DFT results

Compound; Symmetry; Functional; Remark; Result
tetragonal SnAu6Cu; P4/mmm, #123; r2SCAN; -; "conventional cell volume (8 atoms) 140.4 Å³; volume per atom 17.55 Å³"
B2 ZnAg; -; r2SCAN; -; "conventional cell volume 31.12 Å³; number of formula units Z 1"
CaPbSe2; Cmmm; MS-PBEl; -; conventional cell volume (Z = 2) 228.1 Å³
half-Heusler SnPtSc; -; r2SCAN+SOC; -; "conventional cell volume 258.5 Å³; number of atoms in the cell 12; volume per atom 21.54 Å³"
tetragonal Rh2CoFe; P4/mmm, #123; r2SCAN; -; conventional cell volume (Z = 1) 52.72 Å³
tetragonal Pt4W; I4/m, #87; PET-OMat-S (machine-learned potential); -; "conventional cell volume 155.3 Å³; number of atoms in the cell 10; volume per atom 15.53 Å³"
Hg7S2Se3Te2; R3m; PET-MAD-S 1.6+D3(BJ) (machine-learned potential); -; conventional cell volume (hexagonal axes, Z = 3) 1248 Å³
rhombohedral V2TaB6; R-3m, #166; PET-MAD-S 1.6 (machine-learned potential); -; conventional cell volume (hexagonal axes, 27 atoms) 222.2 Å³
tetragonal Mo2CrO6; P4_2/mnm, #136; r2SCAN+U; -; "conventional cell volume 196.2 Å³; number of atoms in the cell 18"
marcasite-type FeSe2; Pnnm, #58; r2SCAN0; -; "conventional cell volume 100.9 Å³; number of formula units Z 2"
rhombohedral LaOH; R-3m, #166; r2SCAN; -; "conventional cell volume (hexagonal axes) 283.1 Å³; number of formula units Z 6"
tetragonal ZrTiSr2O6; I4/m, #87; PBEsol; -; conventional cell volume (20 atoms) 255.2 Å³
CsLiTeCl6; P312; AM05; -; conventional cell volume (9 atoms) 308.1 Å³
monoclinic TaScCl8; P2, #3; PBE+D3(BJ); doubtful; "conventional cell volume 266.5 Å³; number of formula units Z 1"
Cu4I3Cl; P-43m; PET-OMAD-S+D3(BJ) (machine-learned potential); -; "conventional cell volume 187.1 Å³; number of formula units Z 1"
triclinic Zn3MgCd2S6; P1, #1; PBEsol; -; "conventional cell volume 257.3 Å³; number of formula units Z 1; volume per atom 21.44 Å³"